{"formula": "(0 0 1) Ti8N5 surface", "sg": "P-4m2", "xc": "r2SCAN", "r2SCAN energy change on adsorption of NH3 without dissociation [eV]": -0.83}